Ti-Mo-Ir compound Ti5MoIr6 (#71) by r2SCAN meta-GGA → incompressibility 257 GPa
scandium tantalum phosphide (ScTaP) (#129) by MACE-MPA-0 (machine-learned potential) → incompressibility 143 GPa
C7H11NO4 (#4) by r2SCAN+rVV10 → incompressibility 20 GPa
NaLiTa4Te3 (Cmcm) by r2SCAN meta-GGA → incompressibility 40 GPa
calcium lanthanum aluminum oxide (CaLaAlO4) (#107) by r2SCAN meta-GGA → incompressibility 169 GPa
ZrP (Fm-3m) by r2SCAN meta-GGA → incompressibility 142 GPa
In2CuPS2 (#119) by r2SCAN meta-GGA → incompressibility 71 GPa
calcium bismuth antimonide (Ca8BiSb5) (#82) by r2SCAN+rVV10 → incompressibility 42 GPa